DFT results

r²SCAN run on SrCuAuP (P4/nmm) finished: imaginary part of the interband dielectric function at 0.5 eV = 33, imaginary part of the interband dielectric function at 0.75 eV = 19, imaginary part of the interband dielectric function at 1 eV = 11, imaginary part of the interband dielectric function at 1.25 eV = 11, imaginary part of the interband dielectric function at 1.5 eV = 10, imaginary part of the interband dielectric function at 2 eV = 7.3
r²SCAN run on ZrPdZn (Cmcm) finished: imaginary part of the interband dielectric function at 3 eV = 12, imaginary part of the interband dielectric function at 5 eV = 10
r²SCAN run on Ni2Ru2Ir5 (P-1) finished: imaginary part of the interband dielectric function at 0.5 eV = 245, imaginary part of the interband dielectric function at 0.75 eV = 152, imaginary part of the interband dielectric function at 1 eV = 114, imaginary part of the interband dielectric function at 1.25 eV = 82, imaginary part of the interband dielectric function at 1.5 eV = 61, imaginary part of the interband dielectric function at 2 eV = 36
r²SCAN run on ScAu7Zn5 (Imm2) finished: imaginary part of the interband dielectric function at 0.5 eV = 145, imaginary part of the interband dielectric function at 0.75 eV = 87, imaginary part of the interband dielectric function at 1 eV = 53, imaginary part of the interband dielectric function at 1.25 eV = 34, imaginary part of the interband dielectric function at 1.5 eV = 27, imaginary part of the interband dielectric function at 2 eV = 16
r²SCAN+rVV10 run on SrLa2MgN (P4/mmm) finished: imaginary part of the interband dielectric function at 0.5 eV = 51, imaginary part of the interband dielectric function at 0.75 eV = 36, imaginary part of the interband dielectric function at 1 eV = 13, imaginary part of the interband dielectric function at 1.25 eV = 8.5, imaginary part of the interband dielectric function at 1.5 eV = 16, imaginary part of the interband dielectric function at 2 eV = 13
r²SCAN run on Sr2Ni4GeSi (P-3m1) finished: imaginary part of the interband dielectric function at 0.5 eV = 4.2, imaginary part of the interband dielectric function at 0.75 eV = 3.4, imaginary part of the interband dielectric function at 1 eV = 4.9, imaginary part of the interband dielectric function at 1.25 eV = 9.7, imaginary part of the interband dielectric function at 1.5 eV = 14, imaginary part of the interband dielectric function at 2 eV = 9.5
r²SCAN run on Ca6Al7 (R-3m) finished: imaginary part of the interband dielectric function at 0.5 eV = 106, imaginary part of the interband dielectric function at 0.75 eV = 58, imaginary part of the interband dielectric function at 1 eV = 38, imaginary part of the interband dielectric function at 1.25 eV = 26, imaginary part of the interband dielectric function at 1.5 eV = 17, imaginary part of the interband dielectric function at 2 eV = 13
r²SCAN run on CaNi2SiP (P4/nmm) finished: imaginary part of the interband dielectric function at 3 eV = 6.7, imaginary part of the interband dielectric function at 5 eV = 7.8